Compound  Symmetry  Case  observed  Functional  Remark  Result
Pa-3 CuS2(110) on P63/mmc WS2(0001)  -  -  -  r²SCAN+rVV10 with HSE06 band edges  this method failed a lab check: a barrier's change between two metals on one substrate  Schottky barrier Φn 1.36 eV; Schottky barrier Φp 0.15 eV
NaInO₂ (sodium indate)  R3̄m, #166  -  -  HSE06+D3  -  enthalpy of formation -1.8 eV per atom
Nb₆RuAu  Pm3̄, #200  neutral antisite Au on the Ru sublattice (AuRu), 32-atom cell  -  LDA  -  average DOS within approximately ±0.4 eV of the Fermi level 0.939 states/eV per atom
crystalline HfTaN₂/a-HfO₂ stack, with 2 O/nm² at the interface  -  -  -  r2SCAN  a learned potential made the glass  work function Φ of the detached electrode 5.321 eV; unrelaxed interfacial separation energy per unit area 2.297 J/m2
Hg₂PuF₄  C2/m, #12  -  -  r2SCAN  -  absolute local spin moment on Pu including SOC 3.56 μ_B
HgBiAs  R3m, #160  -  -  r²SCAN+rVV10  -  imaginary dielectric function ε2 (interband only) at 0.5 eV 5.5; imaginary dielectric function ε2 (interband only) at 0.75 eV 8.9; imaginary dielectric function ε2 (interband only) at 1 eV 7.8; imaginary dielectric function ε2 (interband only) at 1.25 eV 11; imaginary dielectric function ε2 (interband only) at 1.5 eV 15; imaginary dielectric function ε2 (interband only) at 2 eV 20
K₂CdAu₄S₄  Ibam, #72  -  -  r2SCAN  -  formation energy relative to the convex hull 0.0 meV per atom; cohesive energy (E_coh) 3.26 eV per atom; ρ 6.68 g cm⁻³; formation enthalpy with spin-orbit coupling -0.681 eV per atom
Mg₂CrSbO₆  P2₁/m, #11  -  -  r²SCAN + SOC  -  magnetization due to electron spin 0.34 T
N (nitrogen)  P4₂/mnm, #136  at 4 GPa  N2 (cubic, Pa-3) at ambient pressure: density = 1.03 g/cm³  HSE06+D3  -  unit-cell parameter c 4.746 Å; ρ 1.568 g cm⁻³; average nearest-neighbor distance 1.100 Å
Ba₂BiSb  Amm2, #38  Mössbauer hyperfine parameters of 121Sb  -  r²SCAN+rVV10  -  Sb IS vs. InSb 0.35 mm/s; quadrupolar coupling constant at the Sb nucleus -19.63 mm/s; main component Vzz of the EFG tensor at Sb 44.8 ×10²¹ V/m²; EFG asymmetry (Sb) 0.02
LuVO4  Cmcm  electrons  -  HSE06 + SOC  -  thermopower at 600 K for a doping level of 1e+18 cm⁻³ -625 μV K⁻¹; thermopower at 600 K for a doping level of 1e+19 cm⁻³ -427 μV K⁻¹; thermopower at 600 K for a doping level of 1e+20 cm⁻³ -236 μV K⁻¹; thermopower at 600 K for a doping level of 1e+21 cm⁻³ -90 μV K⁻¹
SrGaTaSe₅  C2/c, #15  -  -  r2SCAN  -  average distance from the Se site to its 2 nearest neighbors 2.505 Å
TiPt₄Al  Cmmm, #65  -  -  MACE-MPA-0 (machine-learned potential)  -  lowest q = 0 optical phonon frequency ν_opt (minus sign if imaginary) 57.02 1/cm
W₂NbIr  Ama2, #40  -  -  HSE06  -  volume 16 Å³/atom
In₄SbAs₃ (100)  P4̄3m, #215  a half layer of SbAs termination above 2 In  -  r²SCAN+rVV10  -  surface formation energy 0.8 J/m2
MgSc5Se6  C2/m  (010) surface, 5.7 Å film  -  r2SCAN  -  average DOS within approximately ±0.2 eV of the Fermi level 0.553 states/eV per atom